With r2SCAN meta-GGA, we obtain for Sr2HfIrO6 (space group Fm-3m) a plasma frequency of 2.17 eV, a rms Fermi velocity of 2.84 ×10⁵ m/s, a resistivity times mean free path of 30.8 ×10⁻¹⁶ Ω m² and a spin polarisation of current of -100 %. With r2SCAN meta-GGA, we obtain for Pd13Bi3 (space group Amm2) a plasma frequency of 2.60 eV, a rms Fermi velocity of 3.30 ×10⁵ m/s, a resistivity times mean free path of 26.0 ×10⁻¹⁶ Ω m², a lowest plasma frequency of 2.36 eV, a highest plasma frequency of 2.97 eV and a resistivity times mean free path along best axis of 21.1 ×10⁻¹⁶ Ω m². With r2SCAN meta-GGA, we obtain for Sc3Pd2Ag3 (space group P-62m) a plasma frequency of 3.62 eV, a rms Fermi velocity of 3.43 ×10⁵ m/s, a resistivity times mean free path of 15.0 ×10⁻¹⁶ Ω m², a lowest plasma frequency of 3.47 eV, a highest plasma frequency of 3.89 eV and a resistivity times mean free path along best axis of 14.4 ×10⁻¹⁶ Ω m². Calculations on MnNi6Pt5 (space group Cmmm) with r2SCAN meta-GGA yield a plasma frequency of 5.46 eV, a rms Fermi velocity of 3.77 ×10⁵ m/s, a resistivity times mean free path of 8.43 ×10⁻¹⁶ Ω m², a lowest plasma frequency of 4.93 eV, a highest plasma frequency of 5.73 eV and a resistivity times mean free path along best axis of 7.70 ×10⁻¹⁶ Ω m². Calculations on YNi3Be2 (space group P6/mmm) with r2SCAN meta-GGA yield a plasma frequency of 4.88 eV, a rms Fermi velocity of 5.14 ×10⁵ m/s, a resistivity times mean free path of 11.4 ×10⁻¹⁶ Ω m², a lowest plasma frequency of 3.63 eV, a highest plasma frequency of 6.72 eV and a resistivity times mean free path along best axis of 6.99 ×10⁻¹⁶ Ω m². Calculations on La2Zn2In (space group Cmmm) with r2SCAN meta-GGA yield a plasma frequency of 3.61 eV, a rms Fermi velocity of 3.82 ×10⁵ m/s, a resistivity times mean free path of 15.4 ×10⁻¹⁶ Ω m², a lowest plasma frequency of 3.08 eV, a highest plasma frequency of 4.25 eV and a resistivity times mean free path along best axis of 11.0 ×10⁻¹⁶ Ω m². With r2SCAN meta-GGA, we obtain for RuO2 (space group P42/mnm) a plasma frequency of 2.77 eV, a rms Fermi velocity of 2.85 ×10⁵ m/s, a resistivity times mean free path of 19.3 ×10⁻¹⁶ Ω m², a lowest plasma frequency of 2.71 eV, a highest plasma frequency of 2.91 eV and a resistivity times mean free path along best axis of 17.2 ×10⁻¹⁶ Ω m². Experiment gives it a plasma energy of 5.22 eV (Drude term of Drude-Lorentz fit, bulk). Calculations on Sc4Ga5Al (space group P4/m) with r2SCAN meta-GGA yield a plasma frequency of 3.63 eV, a rms Fermi velocity of 4.55 ×10⁵ m/s, a resistivity times mean free path of 17.8 ×10⁻¹⁶ Ω m², a lowest plasma frequency of 3.55 eV, a highest plasma frequency of 3.68 eV and a resistivity times mean free path along best axis of 17.4 ×10⁻¹⁶ Ω m². With r2SCAN meta-GGA, we obtain for AuZn4 (space group I4/m) a plasma frequency of 8.11 eV, a rms Fermi velocity of 12.5 ×10⁵ m/s, a resistivity times mean free path of 10.1 ×10⁻¹⁶ Ω m², a lowest plasma frequency of 8.01 eV, a highest plasma frequency of 8.29 eV and a resistivity times mean free path along best axis of 9.69 ×10⁻¹⁶ Ω m². Calculations on NbIr6Zn5 (space group Cmmm) with r2SCAN meta-GGA yield a plasma frequency of 5.06 eV, a rms Fermi velocity of 6.46 ×10⁵ m/s, a resistivity times mean free path of 13.1 ×10⁻¹⁶ Ω m², a lowest plasma frequency of 4.61 eV, a highest plasma frequency of 5.61 eV and a resistivity times mean free path along best axis of 11.1 ×10⁻¹⁶ Ω m². Calculations on CaLaNi8B2 (space group P6/mmm) with r2SCAN meta-GGA yield a plasma frequency of 3.00 eV, a rms Fermi velocity of 3.80 ×10⁵ m/s, a resistivity times mean free path of 21.6 ×10⁻¹⁶ Ω m², a lowest plasma frequency of 2.13 eV, a highest plasma frequency of 4.24 eV and a resistivity times mean free path along best axis of 11.0 ×10⁻¹⁶ Ω m². With r2SCAN meta-GGA, we obtain for CaRuN3 (space group P2/m) a plasma frequency of 2.61 eV, a rms Fermi velocity of 2.86 ×10⁵ m/s, a resistivity times mean free path of 23.1 ×10⁻¹⁶ Ω m², a lowest plasma frequency of 1.98 eV, a highest plasma frequency of 3.30 eV and a resistivity times mean free path along best axis of 15.3 ×10⁻¹⁶ Ω m².